DFT results

According to r2SCAN+U, FeInNpO6 in P42nm has an abs(m_spin) on Fe (SOC) of 4.01 μ_B, an abs(m_spin) on Np (SOC) of 1.08 μ_B and a total spin moment (SOC included) of 5.94 μB per formula unit.
According to r2SCAN+U, FeO8P2W in P21/m has an abs(m_spin) on Fe (SOC) of 3.37 μ_B and an abs(m_spin) on W (SOC) of 0.94 μ_B.
According to r2SCAN+U, F8Na3U in I4/mmm has an abs(m_spin) on U (SOC) of 0.80 μ_B and a total spin moment (SOC included) of 0.93 μB per formula unit.
According to r2SCAN+U, Cl6KMnPu in P-31c has an abs(m_spin) on Mn (SOC) of 4.51 μ_B and an abs(m_spin) on Pu (SOC) of 4.56 μ_B.
According to r2SCAN+U+rVV10, CsFe2I8Na in P-3 has an abs(m_spin) on Fe (SOC) of 3.81 μ_B.
At the r2SCAN meta-GGA level, HfPd8V2 in C2/m shows an abs(m_spin) on V (SOC) of 1.82 μ_B.
At the r2SCAN+U+rVV10 level, Br6MnPbSr in P-31c shows an abs(m_spin) on Mn (SOC) of 4.56 μ_B.
At the r2SCAN meta-GGA level, CoMn2Sn in Imm2 shows an abs(m_spin) on Co (SOC) of 1.81 μ_B.